Computed values

delafossite silver aluminate [#166] / r²SCAN+rVV10 / volume of the unit cell (hexagonal axes, Z = 3): 130.7 Å³
B3 beryllium selenide / DFT (LDA) / unit cell volume (Z = 4): 131.8 Å³
VB2F8 [#12] / rev-vdW-DF2 / unit cell volume (22 atoms): 265.2 Å³
cesium silver indium chloride double perovskite / SCAN / unit cell volume (Z = 4): 1150 Å³
cubic barium fluoride / DFT-PBE / unit-cell volume: 248.0 Å³ / number of atoms in the cell: 12 / volume per atom: 20.67 Å³
AuIrS2 [#194] / DFT-r2SCAN / conventional cell volume (Z = 2): 153.8 Å³ / volume per atom: 19.22 Å³
V4Pd [#69] / MEAM (force field) / cell volume: 282.4 Å³ / number of atoms in the cell: 20
CsBeVS3 [#62] / DFT-r2SCAN / unit-cell volume: 540.0 Å³ / number of formula units Z: 4
Pt4Pd [#12] / DFT-PBE / cell volume V (Z = 2): 155.3 Å³
GeSi7 [Pmm2] / PET-OMAD-S (machine-learned potential) / volume of the unit cell (8 atoms): 162.5 Å³
Na6SbO5I [#216] / DFT-r2SCAN / cell volume V: 944.8 Å³ / number of formula units Z: 4
Bi3SbTe6 [P21/m] / MACE-MPA-0 (machine-learned potential) / unit cell volume (20 atoms): 744.9 Å³ / volume per atom: 37.25 Å³
PbBeS2 [R-3m] / DFT-PBE / conventional cell volume (hexagonal axes): 225.7 Å³ / number of atoms in the cell: 12
RhPt [#123] / DFT-r2SCAN / cell volume (2 atoms): 28.98 Å³
W3Ta [#166] / DFT-PBEsol / volume of the conventional unit cell (hexagonal axes): 192.7 Å³ / number of atoms in the cell: 12
La3Pd3GaP2 [#194] / DFT-r2SCAN / cell volume: 394.7 Å³ / number of formula units Z: 2